Computed values

Compound	Symmetry	Theory	Result
La6C2SnSb	Fm-3m	mBEEF	volume of the conventional unit cell (40 atoms) 1105 Å³
SnSe2	Ibam	PBE+D3(BJ)	volume of the conventional unit cell (12 atoms) 375.5 Å³
monoclinic CaC2-III	-	r²SCAN	volume of the conventional unit cell (Z = 4) 194.8 Å³
CuGaSSe	Cc	AM05+U	volume of the conventional unit cell (Z = 4) 319.6 Å³
RuS2	Pnnm	PET-OMAD-S+D3(BJ) (machine-learned potential)	volume of the conventional unit cell 87.45 Å³; number of atoms in the cell 6; volume per atom 14.58 Å³
GeNb2Te4	C2/m	r2SCAN+rVV10	volume of the conventional unit cell (14 atoms) 359.8 Å³
perovskite CsCdF3	-	PBE	volume of the conventional unit cell (Z = 1) 94.15 Å³
graphite (C)	P63/mmc	r2SCAN+rVV10	volume of the conventional unit cell 34.77 Å³; number of atoms in the cell 4
Co3PdMn2	P3m1	PET-OMat-S (machine-learned potential)	volume of the conventional unit cell (6 atoms) 71.33 Å³
Co4PdPtNi8	P2/m	PBE	volume of the conventional unit cell (Z = 1) 164.4 Å³
Te	C2	LDA	volume of the conventional unit cell 192.7 Å³; number of atoms in the cell 6
antifluorite K2Te	-	PBEsol+D3(BJ)	volume of the conventional unit cell (Z = 4) 492.6 Å³